First-principles data

At the r2SCAN level, InSrLiF6 (P312) shows a mean Bader basin volume (Li) of 3.0 Å³, a mean Bader basin volume (Sr) of 17.7 Å³, a mean Bader basin volume (In) of 11.1 Å³ and a mean Bader basin volume (F) of 16.4 Å³.
At the r2SCAN level, In4AgZr5 (P4/mmm) shows a mean Bader basin volume (Zr) of 18.0 Å³, a mean Bader basin volume (Ag) of 23.1 Å³ and a mean Bader basin volume (In) of 25.4 Å³.
According to r²SCAN+rVV10, Pb2AgCl6 (P42/mnm) has a mean Bader basin volume (Ag) of 17.3 Å³, a mean Bader basin volume (Pb) of 23.5 Å³ and a mean Bader basin volume (Cl) of 32.7 Å³.
According to r2SCAN, ordered Ba0.5Sr0.5Mg3 (Amm2) has a mean Bader basin volume (Ba) of 33.2 Å³, a mean Bader basin volume (Sr) of 24.6 Å³ and a mean Bader basin volume (Mg) of 33.1 Å³.
At the r2SCAN level, Al2Pt7Ba3 (R-3m) shows a mean Bader basin volume (Ba) of 22.7 Å³, a mean Bader basin volume (Pt) of 23.6 Å³ and a mean Bader basin volume (Al) of 5.6 Å³.
According to r2SCAN, Co3Mg2P (P63/mmc) has a mean Bader basin volume (Mg) of 5.4 Å³, a mean Bader basin volume (Co) of 16.0 Å³ and a mean Bader basin volume (P) of 18.9 Å³.
At the r2SCAN level, AcSbO4 (P21/c) shows a mean Bader basin volume (Ac) of 22.5 Å³, a mean Bader basin volume (Sb) of 9.1 Å³ and a mean Bader basin volume (O) of 15.5 Å³.
At the r²SCAN+rVV10 level, NiC6N2H4Br2 (Pmc21) shows a mean Bader basin volume (Ni) of 10.2 Å³, a mean Bader basin volume (C) of 10.6 Å³, a mean Bader basin volume (N) of 15.4 Å³, a mean Bader basin volume (H) of 5.8 Å³ and a mean Bader basin volume (Br) of 35.0 Å³.
At the r2SCAN level, Ti3Al (trititanium aluminide) (Pm-3n) shows a mean Bader basin volume (Ti) of 14.6 Å³ and a mean Bader basin volume (Al) of 23.4 Å³.
According to r²SCAN+rVV10, Hg(CF3SO3)2·2H2O (P-1) has a mean Bader basin volume (Hg) of 18.9 Å³, a mean Bader basin volume (H) of 1.6 Å³, a mean Bader basin volume (C) of 3.2 Å³, a mean Bader basin volume (S) of 4.9 Å³, a mean Bader basin volume (O) of 16.6 Å³ and a mean Bader basin volume (F) of 14.8 Å³.
At the r2SCAN level, scheelite-type lithium scandium tetrafluoride shows a mean Bader basin volume (Li) of 2.9 Å³, a mean Bader basin volume (Sc) of 8.0 Å³ and a mean Bader basin volume (F) of 12.8 Å³.
According to r2SCAN, Sc2LaO2N (P-3m1) has a mean Bader basin volume (La) of 20.4 Å³, a mean Bader basin volume (Sc) of 8.9 Å³, a mean Bader basin volume (O) of 12.4 Å³ and a mean Bader basin volume (N) of 14.4 Å³.
At the r2SCAN level, Zn16Cu7Sc6 (Fm-3m) shows a mean Bader basin volume (Sc) of 13.0 Å³, a mean Bader basin volume (Cu) of 15.0 Å³ and a mean Bader basin volume (Zn) of 15.6 Å³.
At the r²SCAN+U level, MnCoO3 (C2/m) shows a mean Bader basin volume (Co) of 9.2 Å³, a mean Bader basin volume (Mn) of 6.8 Å³ and a mean Bader basin volume (O) of 11.4 Å³.
At the r²SCAN+rVV10 level, SnBi2Se4 (R-3m) shows a mean Bader basin volume (Bi) of 24.5 Å³, a mean Bader basin volume (Sn) of 23.1 Å³ and a mean Bader basin volume (Se) of 31.7 Å³.
At the r²SCAN+rVV10 level, arsenolite (arsenic trioxide) (Fd-3m) shows a mean Bader basin volume (As) of 18.9 Å³ and a mean Bader basin volume (O) of 13.8 Å³.
According to r2SCAN, Ag2Te (P212121) has a mean Bader basin volume (Ag) of 19.5 Å³ and a mean Bader basin volume (Te) of 30.5 Å³.
According to r2SCAN, ordered Hf0.5Ti0.5Sb0.5As0.5 (P63mc) has a mean Bader basin volume (Hf) of 14.8 Å³, a mean Bader basin volume (Ti) of 11.1 Å³, a mean Bader basin volume (Sb) of 30.6 Å³ and a mean Bader basin volume (As) of 25.1 Å³.
According to r2SCAN, TaHfAs (Pnma) has a mean Bader basin volume (Hf) of 15.1 Å³, a mean Bader basin volume (Ta) of 17.7 Å³ and a mean Bader basin volume (As) of 20.5 Å³.
According to r2SCAN, PtFeLa2N (P4/mmm) has a mean Bader basin volume (La) of 20.9 Å³, a mean Bader basin volume (Fe) of 16.1 Å³, a mean Bader basin volume (Pt) of 30.7 Å³ and a mean Bader basin volume (N) of 12.5 Å³.
At the r²SCAN+rVV10 level, C18H14F2N2Si (P-1) shows a mean Bader basin volume (N) of 12.9 Å³, a mean Bader basin volume (H) of 6.5 Å³, a mean Bader basin volume (Si) of 3.5 Å³, a mean Bader basin volume (C) of 11.7 Å³ and a mean Bader basin volume (F) of 16.3 Å³.
According to r²SCAN+U, WHfScO6 (P42nm) has a mean Bader basin volume (Sc) of 8.4 Å³, a mean Bader basin volume (Hf) of 10.0 Å³, a mean Bader basin volume (W) of 9.8 Å³ and a mean Bader basin volume (O) of 13.3 Å³.
At the r2SCAN level, Ce2N2H (P-3m1) shows a mean Bader basin volume (Ce) of 18.7 Å³, a mean Bader basin volume (N) of 15.2 Å³ and a mean Bader basin volume (H) of 9.8 Å³.
At the r2SCAN level, AuZr4C2S (P-6m2) shows a mean Bader basin volume (Zr) of 13.1 Å³, a mean Bader basin volume (Au) of 27.1 Å³, a mean Bader basin volume (C) of 15.0 Å³ and a mean Bader basin volume (S) of 21.0 Å³.